Calculated properties

## trigonal BaMnRuO6 (space group P312)
r²SCAN results
stiffness constant D in the magnon dispersion E = Dq²: 147 meV Å²
exchange stiffness: 0.46 pJ/m